At the DFT-r2SCAN level, Hf11Ti35AlSi (space group No. 6) shows a net spin moment of 0.0 Bohr magnetons per atom. At the DFT-PBEsol level, ZnFe2CrO6 (space group No. 146) shows a net spin moment of 0.4 Bohr magnetons per atom. According to r²SCAN+rVV10, MnS6F2 (space group No. 12) has a net spin moment of 0.0 Bohr magnetons per atom. According to DFT-r2SCAN, CrNiSi2 (space group P21) (remark: the magnetic order is undecided) has a net spin moment of 0.2 Bohr magnetons per atom.